DFT results

crystal & symmetry & method & remark & result \\
\hline
potassium cobalt oxide KCoO$_2$ & P4/nmm & PBEsol & not the ground state & unit cell volume (Z = 2) 113.3 Å³ \\
intermetallic TaZn$_6$Al & P4/mmm & HSE06 & - & unit cell volume 121.3 Å³; number of formula units Z 1 \\
copper silicide Cu$_3$Si & I4/mmm & PBEsol & - & unit cell volume (8 atoms) 91.83 Å³ \\
thallium nickel cobalt chloride Tl$_2$NiCoCl$_6$ & P2/m & r²SCAN+U+rVV10 & - & unit cell volume 472.0 Å³; number of atoms in the cell 20 \\
Ac1 F1 O1 & R-3m & r²SCAN+rVV10 & - & unit cell volume (hexagonal axes) 315.9 Å³; number of atoms in the cell 18 \\
Ge4 Si1 Sn3 & P-43m & GFN1-xTB (tight binding) & - & unit cell volume 213.3 Å³; number of formula units Z 1; volume per atom 26.67 Å³ \\
cesium ytterbium selenide CsYbSe$_2$ & P6$_3$/mmc & r²SCAN+rVV10 & - & unit cell volume (8 atoms) 251.2 Å³; volume per atom 31.40 Å³ \\
Cl1 Ge2 Si7 & R-3m & r²SCAN+rVV10 & - & unit cell volume (hexagonal axes) 1287 Å³; number of atoms in the cell 60 \\
Ac1 Cu1 O1 Se1 & P4/nmm & HSE06 & - & unit cell volume 156.2 Å³; number of atoms in the cell 8 \\
lanthanum scandium hafnium nitride LaSc$_{19}$Hf$_4$N$_{24}$ & I4/mmm & r2SCAN & - & unit cell volume 1122 Å³; number of atoms in the cell 96 \\
intermetallic Pt$_5$Ga & Cmmm & HSE06 & - & unit cell volume (12 atoms) 179.4 Å³ \\
magnesium cadmium ruthenium oxide MgCd$_2$RuO$_6$ & P2$_1$/c & r2SCAN & - & unit cell volume (Z = 2) 223.6 Å³ \\
A15 Mo3Sn & Pm-3n & HSE06 & - & unit cell volume 130.0 Å³; number of atoms in the cell 8 \\
Ti2Zn3Sn & Cmmm & r2SCAN & - & unit cell volume (Z = 2) 195.4 Å³ \\
A15 Nb$_3$In & - & BLYP & - & unit cell volume 157.4 Å³; number of formula units Z 2 \\
S1 Sb1 Sc2 & R-3m & PBEsol & - & unit cell volume (hexagonal axes) 245.2 Å³; number of formula units Z 3 \\
intermetallic Fe$_2$CoNi & P4/mmm & PBE & - & unit cell volume 46.05 Å³; number of atoms in the cell 4 \\
intermetallic Nb$_4$Cu & Fmmm & MACE-MPA-0 (machine-learned potential) & - & unit cell volume 343.9 Å³; number of atoms in the cell 20 \\
magnesium cadmium sulfide MgCd$_6$S$_7$ & R3m & r2SCAN & - & unit cell volume (hexagonal axes) 1052 Å³; number of atoms in the cell 42; volume per atom 25.04 Å³ \\
C1 N3 O6 Rb1 & P2$_1$/c & r2SCAN & - & unit cell volume (Z = 4) 588.7 Å³ \\
Ru2GeO & R3m & HSE06 & - & unit cell volume (hexagonal axes, Z = 3) 157.0 Å³ \\
Ge1 Li1 Pd4 Si1 & P4/mmm & r²SCAN+rVV10 & - & unit cell volume 99.89 Å³; number of formula units Z 1 \\
C3 Ge3 Si2 & Fmm2 & r²SCAN+SOC & - & unit cell volume 427.7 Å³; number of atoms in the cell 32 \\
intermetallic Co$_2$Cu$_2$NiAl$_5$ & P-1 & PBEsol & - & unit cell volume (20 atoms) 239.3 Å³; volume per atom 11.97 Å³ \\